DFT (r2SCAN) gives CaPd4SnP2 (P4/mmm) a wavelength (dip in reflectance) of 450 nm and a reflectance (dip in reflectance) of 32 %.
hybrid DFT (HSE06) gives Na2InAlSe4 (I-4) (remark: without LO-TO splitting) a top optical phonon of 364 cm⁻¹.
DFT (r2SCAN) predicts that Ba3Zn2Al4 (C2/m) has a plasma frequency of 2.30 eV, a rms Fermi velocity of 3.55 ×10⁵ m/s, a resistivity times mean free path of 35.7 ×10⁻¹⁶ Ω m², a lowest plasma frequency of 1.80 eV, a highest plasma frequency of 2.68 eV and a resistivity times mean free path along best axis of 25.7 ×10⁻¹⁶ Ω m².
r2SCAN+U predicts that NiP3O9 (Pccn) has an energy above hull of 48 meV/atom and a density of 3.13 g/cm³.
DFT (r2SCAN) gives a random solid solution of In1.792Sc0.208O3 (Ia-3) a mean nearest neighbour distances (In–O) of 2.19 Å and a mean nearest neighbour distances (Sc–O) of 2.14 Å.
r2SCAN + SOC predicts that α-AgGaO2 (R-3m) (remark: The undoped crystal's own electrons and holes change the coefficient by 10 μV/K or more up to 10¹⁸ per cm³ at 900 K, and the second set's often at heavier doping and lower temperature too. Those values hang on the gap, and on giving electrons and holes the same relaxation time. r2SCAN usually makes a gap too narrow. HSE06 gives these bands a gap of 2.01 eV) has a undoped Seebeck coefficient (a, 600 K) of -249 μV/K, a undoped Seebeck coefficient (a, 900 K) of -140 μV/K, a undoped Seebeck coefficient (c, 600 K) of -600 μV/K and a undoped Seebeck coefficient (c, 900 K) of -422 μV/K.
DFT (r2SCAN) predicts that In4P6N12S (Cm) (remark: signs depend on the cell's orientation) has a Pockels coefficient (r11) of -7.18 pm/V, a Pockels coefficient (r21) of -4.24 pm/V, a Pockels coefficient (r31) of -3.43 pm/V, a Pockels coefficient (r51) of -3.09 pm/V, a Pockels coefficient (r13) of -2.45 pm/V and a Pockels coefficient (r62) of -1.20 pm/V.
DFT (r2SCAN) predicts that Rh5PtZn6 (Cmmm) has a colour CIELAB (L*) of 77, a colour CIELAB (a*) of -1, a colour CIELAB (b*) of 0.00 and a colour CIELAB (C*) of 1.
r2SCAN+rVV10 with HSE06 band edges predicts that Rh (100) on top of Bi2TeO6 (010) (remark: this method failed a lab check: a barrier's change between two metals on one substrate) has an electron barrier of 0.176 eV and a hole barrier of 2.79 eV.
SCAN predicts that NbCu2 (Immm) has a volume of 14 Å³ per atom.
optB88-vdW predicts that MgCaNi2P2 (P-3m1) has a density of states within about 0.2 eV of the Fermi level of 0.456 states/eV per atom.
r2SCAN+rVV10 predicts that Bi5Se5S2 (C2/m) has a volume of 28 Å³ per atom.